DFT results

Task: estimate the DFT-r2SCAN result for the barium zinc fluoride Ba<sub>4</sub>Zn<sub>3</sub>F<sub>14</sub> (P-62m).
Answer: max. EO figure of merit n³r/ε<sub>r</sub> (ε<sub>r</sub> parallel to the field) 0.02 pm/V